Formula	Space group	Functional	Result
TaTiTe₄	P3̄m1	r²SCAN+rVV10	cell volume (6 atoms) 164.0 Å³
K₂GeSeTe	P2₁/m	PET-OMat-S (machine-learned potential)	unit cell volume 378.7 Å³; number of formula units Z 2
CaSb₂TiS₆	R3	PBEsol+U	volume of the unit cell (hexagonal axes, 30 atoms) 688.0 Å³
Y4Te3Se	P-3m1	r²SCAN+rVV10	cell volume 221.2 Å³; number of formula units Z 1